| formula | symmetry | system | functional | remark | result |
|---|---|---|---|---|---|
| Co2Nb2Pd | P4/mbm, #127 | - | DFT (r2SCAN) | - | partial DOS of Nb 4d states at EF per eV and Nb atom 0.59; partial DOS of Co 3d states at EF per eV and Co atom 0.48; partial DOS of Pd 4d states at EF per eV and Pd atom 0.24 |
| Be2N3P | Cmc21, #36 | Sc dopant on a Be site, in the growth that favours it most | r2SCAN with HSE06 band edges | further charges may be stable | E_form at the VBM (q = +1) 0.02 eV; E_form at the VBM (q = 0) 5.14 eV; E_form at the VBM (q = -1) 10.23 eV |
| (01-18)-oriented Mg3Y2Zn3 surface | R3m, #160 | - | DFT (r2SCAN) | - | specific surface energy 1.13 J/m^2 |
| F9K3Mg2Zn | P-3m1, #164 | - | DFT (r2SCAN) | - | valence-band hole effective mass within the ab plane 7.4 m_0; mh* along c 39 m_0 |